Calculated properties

| formula | space group | system | theory | result |
|---|---|---|---|---|
| Mo3As7 | Im-3m | - | r2SCAN | absorption of a small sphere in water (400 to 700 nm) 5.6 μm²/μm³; absorption of a small sphere in water (700 to 1350 nm) 4.2 μm²/μm³ |
| sodium strontium cesium chloride NaSr2CsCl6 | R3 | in the unit cell of NaSr2TlCl6 | r2SCAN | lowest optical phonon at the zone centre (negative if imaginary) 35.76 cm⁻¹; mean electronic relative permittivity 2.496; long-wavelength refractive index (mean over directions) 1.580; birefringence (extraordinary less ordinary index) -0.007 |
| In2Se3-tet on MoTe2 | - | - | r²SCAN+rVV10 with HSE06 band edges | electron barrier from the lower sheet into the upper -0.233 eV |
| cerium gold silicide CeAu4Si2 | Cmmm | (110) facet, terminated by a half-occupied layer of Ce over Au | r2SCAN | moment within spheres of topmost atoms (Ce) 1.08 μB |
| Ba4Zn5As4O3 | Pmna | (310) surface | r2SCAN | adsorption energy of whole H2 in r2SCAN -0.10 eV |
| Ca2GaGeAs | P2_1/m | - | PET-OMAD-S (machine-learned potential) | bulk modulus 35 GPa |
| thallium thorium fluoride Tl2ThF6 | P-62m | element: F | PET-MAD, harmonic, on a structure that the potential relaxed and DFT didn't | lowest optical phonon at Γ (negative if imaginary) by a learned potential 26 cm⁻¹; highest phonon at Γ without the LO shift by a learned potential 445 cm⁻¹; lowest phonon among the waves that double the cell (negative if imaginary) by a learned potential 24 cm⁻¹; most imaginary phonon (negative, or 0 if there is none) by a learned potential 0 cm⁻¹; top of the phonon spectrum by a learned potential 454 cm⁻¹; mean phonon frequency by a learned potential 179 cm⁻¹ |
| nickel palladium boride NiPd2B | Pmma | - | r2SCAN | mean Bader basin volume (Ni) 9.3 Å³; mean Bader basin volume (Pd) 15.0 Å³; mean Bader basin volume (B) 6.9 Å³ |